Calculated properties

We ran r2SCAN+rVV10 on InCmBr6 [C2] and found that its conventional cell volume is 533.6 Å³ and its number of atoms in the cell is 16.